Within HSE06 hybrid DFT, a Cr(Ta) center in Ta₂₈.₅₇O₇₁.₄₃ glass (mean of the individual site values) (remark: this method missed its lab check; a learned potential made the glass; often inside a band) is found to have an energy separation from the vertical 0 → +1 level up to the conduction band edge of 4.86 eV, a vertical level position in the gap measured from EV, charge change -2 to -3 of 5.27 eV and an energy separation from the vertical -2 → -3 level up to the conduction band edge of -0.36 eV.